First-principles data

## Rb2TaSCl5 (space group I4mm, No. 107)
r²SCAN results
unit cell volume: 517.2 Å³
number of atoms in the cell: 18

## Ag2BiGaSe4 (space group I-4, No. 82)
HSE06 results
unit cell volume: 457.5 Å³
number of formula units Z: 2